Within MACE-MPA-0 (machine-learned potential), cadmium zinc selenide (CdZnSe₂) (#156) is found to have a unit cell volume of 322.2 Å³ and a number of atoms in the cell of 12.
copper rhenium bromide (Cu₂ReBr₆) (#147) was studied in r2SCAN+rVV10, where its unit cell volume equals 228.5 Å³ and its number of atoms in the cell equals 9.
Sr₆TeSe₅ (#12) was studied in r2SCAN+rVV10, where its unit-cell volume equals 755.8 Å³ and its number of atoms in the cell equals 24.
Within MACE-MPA-0 (machine-learned potential), WO3 (P4/nmm) is found to have a unit cell volume (Z = 2) of 115.7 Å³.
Within r2SCAN+rVV10, Er₂C₂Te (#15) is found to have a conventional cell volume (20 atoms) of 384.2 Å³ and a volume per atom of 19.21 Å³.
Within r²SCAN, B33 HfPt (#63) is found to have a volume of the unit cell (Z = 4) of 148.9 Å³ and a volume per atom of 18.61 Å³.
Within PBEsol, titanium vanadium chromium nitride (TiVCrN₃) (#156) is found to have a unit cell volume (Z = 1) of 52.65 Å³.
Within r2SCAN+rVV10, rubidium nickel protactinium selenide (RbNiPaSe₃) (#63) is found to have a unit cell volume of 626.6 Å³ and a number of formula units Z of 4.
Within OFR2, L21 MnRh₂Al is found to have a cell volume of 212.6 Å³ and a number of atoms in the cell of 16.
Within r2SCAN+D4, Sc4Se3SCl4 (Cmm2) is found to have a unit cell volume (Z = 2) of 587.8 Å³.
strontium tin zirconium oxide (Sr₂SnZrO₆) (#123) was studied in MACE-MPA-0 (machine-learned potential), where its cell volume V equals 143.2 Å³, its number of atoms in the cell equals 10 and its volume per atom equals 14.32 Å³.
Within PET-OMAD-S (machine-learned potential), cobalt copper telluride (CoCuTe₄) (#14) is found to have a cell volume V of 259.4 Å³ and a number of formula units Z of 2.
Within PBEsol, AlSb (F-43m) is found to have a unit-cell volume (8 atoms) of 234.7 Å³.
CaZn2P2 (P-3m1) was studied in PBEsol, where its volume of the unit cell equals 92.66 Å³ and its number of formula units Z equals 1.
hafnium tantalum niobium germanide (Hf₂TaNbGe₂) (#115) was studied in r²SCAN, where its volume of the unit cell (6 atoms) equals 109.4 Å³.
Within PBEsol, titanium chromium aluminum carbide (Ti₄CrAlC₂) (#187) is found to have a cell volume (Z = 1) of 104.8 Å³.
thallium iron oxide (TlFeO₃) (#161) was studied in r2SCAN+U, where its cell volume (hexagonal axes, Z = 6) equals 352.8 Å³.
Within r2SCAN+U, lithium iron silicate (Li₂FeSiO₄) (#112) is found to have a conventional cell volume of 161.6 Å³ and a number of atoms in the cell of 16.
Within r²SCAN, platinum niobium nitride (Pt₂Nb₁₁N₁₀) (#160) is found to have a unit-cell volume (hexagonal axes, Z = 3) of 799.7 Å³.
magnesium mercury oxide (MgHgO₂) (#166) was studied in r2SCAN+D3(BJ), where its volume of the conventional unit cell (hexagonal axes) equals 157.5 Å³ and its number of formula units Z equals 3.
Within PET-MAD-S 1.6 (machine-learned potential), Al₂BPAs₂ (#156) is found to have a cell volume V (6 atoms) of 114.8 Å³ and a volume per atom of 19.13 Å³.
copper cobalt selenide (Cu₂CoSe₃) (#187) was studied in PBE, where its unit cell volume (12 atoms) equals 241.0 Å³.
Within SevenNet-l3i5 (machine-learned potential), Sc2SiO (R-3m) is found to have a volume of the unit cell (hexagonal axes) of 184.4 Å³, a number of atoms in the cell of 12 and a volume per atom of 15.37 Å³.
Within PBEsol, K₂Na₂PCl (#31) is found to have a cell volume V (Z = 2) of 337.9 Å³.